First-principles data

Within PBE, InAu₃O₂ (Pmma) is found to have a volume of the conventional unit cell (Z = 2) of 241.7 Å³.

Within rev-vdW-DF2, HfZrH4S4 (C2/m) is found to have a unit cell volume of 396.3 Å³ and a number of formula units Z of 2.

K₂NaZnF₆ (I4/m) was studied in HSE06, where its volume of the unit cell equals 291.6 Å³ and its number of atoms in the cell equals 20.

B₄N₃As (P6̄m2) was studied in PET-MAD-S 1.6+D3(BJ) (machine-learned potential), where its conventional cell volume equals 95.24 Å³ and its number of formula units Z equals 1.

Within HSE06, YCo₂Ge₂ (I4/mmm) is found to have a conventional cell volume (Z = 2) of 153.9 Å³.

Within MACE-MPA-0 (machine-learned potential), ScYAl₂O₆ (R3) is found to have a volume of the unit cell (hexagonal axes) of 308.8 Å³ and a number of atoms in the cell of 30.

Within revPBE, Pb₅SSe₂Te₂ (Imm2) is found to have a unit cell volume (20 atoms) of 653.9 Å³.

Within r2SCAN, Mg₂Zn₂SeTe₃ (Fmm2) is found to have a unit cell volume of 937.8 Å³, a number of atoms in the cell of 32 and a volume per atom of 29.31 Å³.